SnPdCuS4 [Imma, orthorhombic] was studied in r2SCAN, where its total magnetic moment per atom equals 0.00 μ_B/atom. Within r2SCAN+rVV10, RbSF5 [Pnma, orthorhombic] is found to have a total magnetic moment per atom of 0.00 μ_B/atom. BaTeSe2 [P-421m, tetragonal] was studied in r2SCAN+rVV10, where its total magnetic moment per atom equals 0.00 μ_B/atom. Within r2SCAN+U, CoNa4O3 [Cc, monoclinic] is found to have a total magnetic moment per atom of 0.00 μ_B/atom. NaPrTe2 [I4/mcm] was studied in r2SCAN+rVV10 (remark: 4f moments left out), where its total magnetic moment per atom equals 0.00 μ_B/atom. Within r2SCAN, FeMnZrSi2 [I-4m2, tetragonal] is found to have a total magnetic moment per atom of 0.97 μ_B/atom. Within r2SCAN, FePt2O6 [P-31m] is found to have a total magnetic moment per atom of 0.11 μ_B/atom. Within vdW-DF3-opt2, Al2MgSb2Se4 [P-3m1, trigonal] is found to have a total magnetic moment per atom of 0.00 μ_B/atom. Mn4N [Pm-3m] was studied in LDA, where its total magnetic moment per atom equals 0.33 μ_B/atom. In experiments on it, the saturation moment per atom is 0.2 μB (0 K). Within r2SCAN+rVV10, Sn8Te7S [R3m] is found to have a total magnetic moment per atom of 0.00 μ_B/atom. Within SCAN, ZnCdLi2GeO5 [P21, monoclinic] is found to have a total magnetic moment per atom of 0.00 μ_B/atom. PdCuBaF6 [C2, monoclinic] was studied in r2SCAN, where its total magnetic moment per atom equals 0.11 μ_B/atom. Ga2Mn4GeC [P-3m1, trigonal] was studied in r2SCAN, where its total magnetic moment per atom equals 1.49 μ_B/atom. Within r2SCAN, Cr12Ti12C5 [F-43m, cubic] is found to have a total magnetic moment per atom of 0.46 μ_B/atom. Within r2SCAN, Ni21Lu2B6 [Fm-3m, cubic] is found to have a total magnetic moment per atom of 0.04 μ_B/atom. Within r2SCAN, Zn3KCs4F12 [Im-3m, cubic] is found to have a total magnetic moment per atom of 0.05 μ_B/atom. Within BEEF-vdW, Sn2Fe [I4/mcm, tetragonal] (remark: not the ground state) is found to have a total magnetic moment per atom of 0.56 μ_B/atom. Within r2SCAN+rVV10, Rb2PdCrS4 [Fddd] is found to have a total magnetic moment per atom of 0.00 μ_B/atom. Within r2SCAN, Ag3IrF7 [Cm] is found to have a total magnetic moment per atom of 0.09 μ_B/atom. ScFeAl [Imma] was studied in PBEsol, where its total magnetic moment per atom equals 0.42 μ_B/atom. CsCe2CuTeSe3 [Cmcm] was studied in r2SCAN+rVV10, where its total magnetic moment per atom equals 0.00 μ_B/atom. Within r2SCAN, KVO2(SeO3) [P21] is found to have a total magnetic moment per atom of 0.00 μ_B/atom. Within r2SCAN, Pt15PdSe16 [Fmmm, orthorhombic] is found to have a total magnetic moment per atom of 0.00 μ_B/atom. Within r2SCAN, Ba4La2Cu2O9 [P-4n2] is found to have a total magnetic moment per atom of 0.00 μ_B/atom. Mn3Fe2V(PO4)6 [P1] was studied in r2SCAN+U, where its total magnetic moment per atom equals 0.56 μ_B/atom. V3SiC2 [P63/mmc, hexagonal] was studied in r2SCAN, where its total magnetic moment per atom equals 0.00 μ_B/atom. SnPuTl2Se4 [P2/m, monoclinic] was studied in r2SCAN+rVV10, where its total magnetic moment per atom equals 0.00 μ_B/atom. Within r2SCAN, Sc5Y [R32, rhombohedral] is found to have a total magnetic moment per atom of 0.68 μ_B/atom. La2SrSb2 [P4/mbm, tetragonal] was studied in r2SCAN+rVV10, where its total magnetic moment per atom equals 0.00 μ_B/atom. Ni2Co3Y [P6/mmm, hexagonal] (moments aligned in the same direction) was studied in LDA, where its total magnetic moment per atom equals 0.77 μ_B/atom. Within r2SCAN+U, TiU3K4O12 [I4/mmm, tetragonal] is found to have a total magnetic moment per atom of 0.00 μ_B/atom. Within PBEsol, TaCo5Zn4 [P4/mmm] is found to have a total magnetic moment per atom of 0.10 μ_B/atom.